First-principles data

Calculations on PtCuAl2 (space group P-6m2) with SOGGA11 yield a unit cell volume of 59.61 Å³ and a number of formula units Z of 1.